Within r²SCAN+SOC, TiNbPd2 (space group P4/mmm) is found to have a density of electronic states g(E) within roughly 0.2 eV on either side of the Fermi level of 1.001 states/eV per atom and an average electron speed at the Fermi level of 4.187 10⁵ m/s.
Within DFT (LDA), Ti$_2$CrIr$_2$NiAl$_2$ (space group P$\bar{4}$m2) is found to have a density of electronic states g(E) within roughly 0.2 eV on either side of the Fermi level of 0.573 states/eV per atom, a DOS spin polarization near E$_F$ of -30.82 %, a G$_H$ of 92.58 GPa, an E$_{Hill}$ of 244.2 GPa, an elastic tensor component C$_{11}$ of 372.6 GPa and an elastic tensor component C$_{12}$ of 112.3 GPa.
ordered Ta$_{0.25}$Nb$_{0.75}$As$_{0.5}$P$_{0.5}$ (space group C2) (+1.5% biaxial strain in the (001) plane) was studied in DFT (LDA), where its density of electronic states g(E) within roughly 0.2 eV on either side of the Fermi level equals 0.170 states/eV per atom.
Zr2TiNb6 (space group Fmmm) (at 9 GPa) was studied in WC, where its density of electronic states g(E) within roughly 0.2 eV on either side of the Fermi level equals 1.559 states/eV per atom.
Within rVV10, HgSbP (space group P3m1) is found to have a density of electronic states g(E) within roughly 0.2 eV on either side of the Fermi level of 0.185 states/eV per atom and an average electron speed at the Fermi level of 5.323 10⁵ m/s.
Within DFT-r2SCAN, Y$_2$AuZn$_3$ (space group P4mm) is found to have a density of electronic states g(E) within roughly 0.2 eV on either side of the Fermi level of 0.610 states/eV per atom.
Within DFT-HSE06, B2 RuAl (space group Pm$\bar{3}$m) is found to have a density of electronic states g(E) within roughly 0.2 eV on either side of the Fermi level of 0.624 states/eV per atom and an average electron speed at the Fermi level of 6.788 10⁵ m/s.
TiPtSSe$_3$ (space group Pm) (-0.75% biaxial strain in the (100) plane) was studied in DFT (LDA), where its density of electronic states g(E) within roughly 0.2 eV on either side of the Fermi level equals 0.067 states/eV per atom.
Within r²SCAN+D3(BJ), a nanosheet of TaS$_2$ (two layers, parallel, S over S) is found to have a density of electronic states g(E) within roughly 0.2 eV on either side of the Fermi level of 0.760 states/eV per atom and an interlayer binding energy of the bilayer of 0.288 J m-2.
Within DFT-PBEsol, TiAl3-type TaNi$_3$ (-1.2% biaxial strain in the (001) plane) is found to have a density of electronic states g(E) within roughly 0.2 eV on either side of the Fermi level of 0.366 states/eV per atom, an average electron speed at the Fermi level of 4.443 10⁵ m/s, an elastic strain energy of 4.212 meV per atom and an average in-plane stress (tensile positive) of -4.831 GPa.
Hf$_2$Ta$_3$Pt (space group R$\bar{3}$m) (on the lattice of Hf2V3Pt) was studied in DFT-HSE06, where its density of electronic states g(E) within roughly 0.2 eV on either side of the Fermi level equals 0.437 states/eV per atom.
Within DFT-r2SCAN, TiMnAs (space group P$\bar{6}$2m) (spins parallel) is found to have a density of electronic states g(E) within roughly 0.2 eV on either side of the Fermi level of 0.784 states/eV per atom, a DOS spin polarization near E$_F$ of -47.56 % and a max. atomic spin moment m$_s$ of 3.292 μB.
As measured, Mn4N (Pm-3m) has a magnetic anisotropy constant of 0.22 MJ/m³ (uniaxial Ku, epitaxial (100) film on MgO(001) or SrTiO3(001), c/a 0.99, molecular beam epitaxy film). As measured, unstrained Mn4N (Pm-3m) has an ordered moment of 3.9 μB (for Mn, corner Mn site). Mn4N (space group Pm-3m) (+3% biaxial strain in the (110) plane) was studied in DFT (LDA), where its density of electronic states g(E) within roughly 0.2 eV on either side of the Fermi level equals 0.980 states/eV per atom, its DOS spin polarization near E$_F$ equals 55.92 %, its max. atomic spin moment m$_s$ equals 2.819 μB, its magnetocrystalline anisotropy energy E$_{MCA}$ (positive favors an easy axis) equals -0.005 meV per atom, its uniaxial magnetocrystalline anisotropy constant K$_u$ (positive for easy axis) equals -0.085 MJ/m³ and its orbital moment of the most magnetic element equals 0.021 μB.
Within HISS, MgNb2Ru3 (space group P4/mmm) (remark: doubtful: the average over energy may be far from the value at the Fermi level itself, and can even change the other way) is found to have a density of electronic states g(E) within roughly 0.2 eV on either side of the Fermi level of 0.160 states/eV per atom.
Within DFT-PBEsol, V5Ir (space group Cmmm) is found to have a density of electronic states g(E) within roughly 0.2 eV on either side of the Fermi level of 0.772 states/eV per atom, a G$_H$ of 90.87 GPa, an E$_{Hill}$ of 241.9 GPa, a Poisson's ratio (Hill) of 0.331, a longitudinal sound speed in the polycrystalline material of 6.145 km s⁻¹ and a S-wave velocity of the polycrystalline material of 3.089 km s⁻¹.
Within DFT-HSE06, BaCuSn$_3$ (space group I4mm) (-0.5% biaxial strain in the (100) plane) is found to have a density of electronic states g(E) within roughly 0.2 eV on either side of the Fermi level of 0.234 states/eV per atom, an elastic strain energy of -2.218 meV per atom and an average in-plane stress (tensile positive) of 0.546 GPa.